{"compound": "Sr-Ce-Rh compound Sr2Ce4Rh11", "space_group": "P-3m1, No. 164", "method": "DFT (PBE)", "crystallographic density Dx [g/cm3]": 9.27, "E_hull (compound itself excluded from the hull) [meV/atom]": 60, "E_coh per atom [eV per atom]": 5.44, "DOS at EF [per eV per atom]": 1.22}
{"compound": "YSbTe", "space_group": "I4/mmm, No. 139", "method": "r2SCAN+rVV10", "crystallographic density Dx [g/cm3]": 6.68, "E_hull (compound itself excluded from the hull) [meV/atom]": 24, "E_coh per atom [eV per atom]": 4.50, "DOS at EF [per eV per atom]": 0.13}
{"compound": "Na6GeAs", "space_group": "P-6m2, No. 187", "method": "DFT (PBE)", "crystallographic density Dx [g/cm3]": 2.22, "E_hull (compound itself excluded from the hull) [meV/atom]": 39, "E_coh per atom [eV per atom]": 1.86, "DOS at EF [per eV per atom]": 0.43}
{"compound": "LiBe2O2 (lithium beryllium oxide)", "space_group": "R-3m, No. 166", "method": "r2SCAN+rVV10", "crystallographic density Dx [g/cm3]": 2.36, "E_hull (compound itself excluded from the hull) [meV/atom]": 277, "E_coh per atom [eV per atom]": 5.16, "DOS at EF [per eV per atom]": 0.09}
{"compound": "fluorite cadmium difluoride", "system": "(001) biaxial strain, ε = +2.25%", "method": "DFT (PBEsol)", "crystallographic density Dx [g/cm3]": 6.252, "mean nearest-neighbour distance [Å]": 2.351, "distance from cadmium to the closest atom in its first coordination shell [Å]": 2.351, "maximum first-shell bond length around cadmium [Å]": 2.351, "out-of-plane strain normal to (001) [%]": -1.655, "measured": "unstrained CdF2 (Fm-3m): density 6.33 g/cm³ (298 K)"}
{"compound": "K2CrBr4 (potassium chromium bromide)", "space_group": "P-1, No. 2", "method": "r2SCAN+rVV10", "crystallographic density Dx [g/cm3]": 3.60, "E_coh per atom [eV per atom]": 3.19}
{"compound": "Zr-Mo-Tc compound Zr8MoTc", "space_group": "P4/m, No. 83", "method": "r2SCAN meta-GGA", "crystallographic density Dx [g/cm3]": 7.19, "E_hull (compound itself excluded from the hull) [meV/atom]": 20, "E_coh per atom [eV per atom]": 5.84, "DOS at EF [per eV per atom]": 1.08}
{"compound": "AgBiS2 (silver bismuth sulphide)", "space_group": "Fd-3m, No. 227", "method": "r2SCAN+D4", "crystallographic density Dx [g/cm3]": 7.18, "E_hull (compound itself excluded from the hull) [meV/atom]": 3, "measured": "AgBiS2 (matildite, P-3m1): density 6.9 g/cm³ (specific gravity of mineral)"}
{"compound": "CsScTe2 (cesium scandium telluride)", "space_group": "I-42d, No. 122", "method": "r2SCAN meta-GGA", "crystallographic density Dx [g/cm3]": 3.91, "E_hull (compound itself excluded from the hull) [meV/atom]": 123, "E_coh per atom [eV per atom]": 3.66}
{"compound": "YAgSn2Se4 (yttrium silver tin selenide)", "space_group": "Cmmm, No. 65", "method": "r2SCAN+rVV10", "crystallographic density Dx [g/cm3]": 6.15, "E_coh per atom [eV per atom]": 4.06, "DOS at EF [per eV per atom]": 0.002}
{"compound": "CoBC4N4", "space_group": "C2/c, No. 15", "method": "DFT (PBEsol)", "crystallographic density Dx [g/cm3]": 2.25}
{"compound": "Pt-Zn compound Pt2Zn", "space_group": "I4/mmm, No. 139", "method": "r2SCAN meta-GGA", "crystallographic density Dx [g/cm3]": 17.37, "E_hull (compound itself excluded from the hull) [meV/atom]": 17, "E_coh per atom [eV per atom]": 4.71, "DOS at EF [per eV per atom]": 0.37}
{"compound": "ordered Ga0.375Al0.625", "space_group": "Im-3m, No. 229", "method": "r2SCAN+rVV10", "crystallographic density Dx [g/cm3]": 4.38, "E_hull (compound itself excluded from the hull) [meV/atom]": 66, "E_coh per atom [eV per atom]": 3.41, "DOS at EF [per eV per atom]": 0.38}
{"compound": "LiZnPS4 (lithium zinc thiophosphate)", "space_group": "I-4, No. 82", "method": "r2SCAN+rVV10", "crystallographic density Dx [g/cm3]": 2.63, "E_hull (compound itself excluded from the hull) [meV/atom]": -2, "E_coh per atom [eV per atom]": 3.52}
{"compound": "Gd2SnS5 (gadolinium tin sulfide)", "space_group": "Pbam, No. 55", "method": "r2SCAN meta-GGA", "crystallographic density Dx [g/cm3]": 5.80, "E_hull (compound itself excluded from the hull) [meV/atom]": 1, "E_coh per atom [eV per atom]": 4.92, "measured": "density 5.907 g/cm³ (orthorhombic, from X-ray cell)"}
{"compound": "BaCo2Ge2O7", "space_group": "C2/c, No. 15", "method": "r2SCAN meta-GGA", "crystallographic density Dx [g/cm3]": 5.06, "E_hull (compound itself excluded from the hull) [meV/atom]": 33, "E_coh per atom [eV per atom]": 5.14}
{"compound": "Ag3CuF6", "space_group": "P-31c", "method": "r2SCAN+rVV10", "crystallographic density Dx [g/cm3]": 5.99, "E_hull (compound itself excluded from the hull) [meV/atom]": 38, "E_coh per atom [eV per atom]": 3.31}
{"compound": "Ni2In-type MnNiGe", "method": "r2SCAN+rVV10", "crystallographic density Dx [g/cm3]": 8.03, "E_coh per atom [eV per atom]": 4.46, "DOS at EF [per eV per atom]": 0.47}
{"compound": "Na2MnCl6 (sodium manganese chloride)", "space_group": "P21/c, No. 14", "method": "r2SCAN+U", "crystallographic density Dx [g/cm3]": 2.53, "E_hull (compound itself excluded from the hull) [meV/atom]": -5}
{"compound": "AgZn4Te4Br", "space_group": "R3m, No. 160", "method": "r2SCAN+rVV10", "crystallographic density Dx [g/cm3]": 5.61, "E_hull (compound itself excluded from the hull) [meV/atom]": 33, "E_coh per atom [eV per atom]": 2.64}
{"compound": "Li2MgGeS4", "space_group": "I-4, No. 82", "method": "r2SCAN meta-GGA", "crystallographic density Dx [g/cm3]": 2.37, "E_hull (compound itself excluded from the hull) [meV/atom]": 7, "E_coh per atom [eV per atom]": 3.77}
{"compound": "LiMg2AlO4 (lithium magnesium aluminum oxide)", "space_group": "Cmmm, No. 65", "method": "r2SCAN meta-GGA", "crystallographic density Dx [g/cm3]": 3.50, "E_hull (compound itself excluded from the hull) [meV/atom]": 11, "E_coh per atom [eV per atom]": 5.45}
{"compound": "AuScCl4 (gold scandium chloride)", "space_group": "C2/c, No. 15", "method": "r2SCAN+rVV10", "crystallographic density Dx [g/cm3]": 4.03, "E_hull (compound itself excluded from the hull) [meV/atom]": 46, "E_coh per atom [eV per atom]": 3.95}
{"compound": "HfGeTe4", "space_group": "Cmc21", "method": "r2SCAN+rVV10", "crystallographic density Dx [g/cm3]": 7.10, "E_hull (compound itself excluded from the hull) [meV/atom]": -14, "E_coh per atom [eV per atom]": 3.99, "measured": "density 7.35 g/cm³ (orthorhombic, 113 K, X-ray density)"}
{"compound": "Li2GaBO4", "space_group": "I-4, No. 82", "method": "r2SCAN meta-GGA", "crystallographic density Dx [g/cm3]": 3.70, "E_hull (compound itself excluded from the hull) [meV/atom]": 31, "E_coh per atom [eV per atom]": 5.30}
{"compound": "K3Fe2O3(PO4)", "space_group": "Cm, No. 8", "method": "DFT (PBE)", "crystallographic density Dx [g/cm3]": 2.75, "E_hull (compound itself excluded from the hull) [meV/atom]": 48, "E_coh per atom [eV per atom]": 4.69}
{"compound": "Li4(PO4)F", "space_group": "I-4, No. 82", "method": "r2SCAN meta-GGA", "crystallographic density Dx [g/cm3]": 2.45, "E_hull (compound itself excluded from the hull) [meV/atom]": 21, "E_coh per atom [eV per atom]": 4.88}
{"compound": "monoclinic Cu2SiS3", "space_group": "Cc, No. 9", "system": "treated as non-magnetic", "method": "r2SCAN meta-GGA", "crystallographic density Dx [g/cm3]": 3.99, "E_coh per atom [eV per atom]": 4.10, "measured": "Cu2SiS3 (low-temperature, Cc): density 3.63 g/cm³"}
{"compound": "BaLa2Ti3O10 (barium lanthanum titanium oxide)", "space_group": "Cmcm, No. 63", "method": "r2SCAN meta-GGA", "crystallographic density Dx [g/cm3]": 5.60, "E_hull (compound itself excluded from the hull) [meV/atom]": 0, "E_coh per atom [eV per atom]": 6.84}
{"compound": "RhBO3", "space_group": "P6322", "method": "r2SCAN meta-GGA", "crystallographic density Dx [g/cm3]": 5.87, "E_hull (compound itself excluded from the hull) [meV/atom]": 87, "E_coh per atom [eV per atom]": 5.70}
{"compound": "Mg3(PO4)2 (magnesium orthophosphate)", "space_group": "R-3m, No. 166", "method": "r2SCAN meta-GGA", "crystallographic density Dx [g/cm3]": 3.44, "E_hull (compound itself excluded from the hull) [meV/atom]": 94, "E_coh per atom [eV per atom]": 5.43, "measured": "Mg3(PO4)2 (farringtonite, P21/c): density 2.76 g/cm³"}
{"compound": "Hf-Zn-Ga-Al compound HfZnGaAl", "space_group": "Pmmm, No. 47", "method": "r2SCAN meta-GGA", "crystallographic density Dx [g/cm3]": 8.73, "E_hull (compound itself excluded from the hull) [meV/atom]": 2, "E_coh per atom [eV per atom]": 3.99, "DOS at EF [per eV per atom]": 0.22}